Simulation summary

Na6Mn2V4O15 in P2/c by r2SCAN+U -> volume of the unit cell (54 atoms) 693.4 Å³
Hf₃ZrO₈ in Pmm2, orthorhombic by PET-OMAD-S (machine-learned potential) -> conventional cell volume (12 atoms) 131.1 Å³
ZrFe₂B₄ in Immm, orthorhombic by SevenNet-0 (machine-learned potential) -> unit cell volume 129.2 Å³, number of formula units Z 2
Ba₂₄ZrSn₇O₄₀ in I4̄m2, tetragonal by HSE06 hybrid DFT -> conventional cell volume 2664 Å³, number of formula units Z 2
Ba₃CdO₄ in Cmmm, orthorhombic by r2SCAN meta-GGA -> unit cell volume 311.8 Å³, number of formula units Z 2
Cu₃InSb in P6̄m2, hexagonal by r2SCAN+rVV10 -> unit cell volume 85.62 Å³, number of formula units Z 1
CdHgZn₂P₂BrCl in Cm, monoclinic by DFT (PBEsol) -> volume of the conventional unit cell (32 atoms) 803.1 Å³
Fr₂MoOCl₅ in I4mm, tetragonal by r2SCAN meta-GGA -> volume of the unit cell (18 atoms) 572.3 Å³
PbGe₃Te₄ in R3m, rhombohedral by r2SCAN+rVV10 -> unit-cell volume (hexagonal axes) 723.8 Å³, number of atoms in the cell 24
Cu₂O in Pn3̄m, cubic by DFT (PBEsol) -> cell volume V (Z = 2) 76.69 Å³
MnC₄N₄H₂₀Te₂ in P1̄, triclinic by r2SCAN+rVV10 -> cell volume 303.2 Å³, number of atoms in the cell 31
VRuCoNi in Pmmm, orthorhombic by DFT (PBEsol) -> cell volume V 46.06 Å³, number of atoms in the cell 4, volume per atom 11.51 Å³
AlBN2 in Pmc21 by PET-OMAD-S+D3(BJ) (machine-learned potential) -> cell volume 63.44 Å³, number of atoms in the cell 8, volume per atom 7.930 Å³
Nb₂Co₃Cu in R3̄m, rhombohedral by PET-OMat-S (machine-learned potential) -> cell volume V (hexagonal axes, 18 atoms) 234.1 Å³, volume per atom 13.00 Å³
ScInGeAl in P-1 by HSE06 hybrid DFT -> unit cell volume 77.34 Å³, number of atoms in the cell 4
ZrTiVN₄ in Cmc2₁, orthorhombic by HSE06 hybrid DFT -> conventional cell volume (28 atoms) 278.7 Å³
alpha′-Ag3In in Pm-3m by r2SCAN meta-GGA -> cell volume (4 atoms) 73.47 Å³
CeYbSe₃ in Cmcm, orthorhombic by r2SCAN+rVV10 -> cell volume (Z = 4) 522.8 Å³
YAlCO in R-3m by rev-vdW-DF2 -> unit cell volume (hexagonal axes) 318.5 Å³, number of formula units Z 6, volume per atom 13.27 Å³
ScMoN₃ in Ama2, orthorhombic by DFT-LDA -> unit cell volume 250.8 Å³, number of atoms in the cell 20
RbBaGaThTe₅ in Cmc2₁, orthorhombic by r2SCAN+rVV10 -> volume of the unit cell (36 atoms) 1356 Å³
niccolite (NiAs) by CHGNet 0.3.0 (machine-learned potential) -> cell volume V 57.48 Å³, number of atoms in the cell 4
ScSbGa2O6 in Pcc2 by HSE06 hybrid DFT -> cell volume (Z = 2) 254.5 Å³, volume per atom 12.73 Å³
α-BaHfP₂O₈ by CHGNet 0.3.0+D3(BJ) (machine-learned potential) -> unit-cell volume 360.3 Å³, number of formula units Z 2, volume per atom 15.01 Å³